Calculated properties

Within r²SCAN, PdAsSe in P213 is found to have a cell volume (12 atoms) of 231.7 Å³.
D022 NbNi3 was studied in SevenNet-0 (machine-learned potential), where its cell volume (8 atoms) equals 99.76 Å³ and its volume per atom equals 12.47 Å³.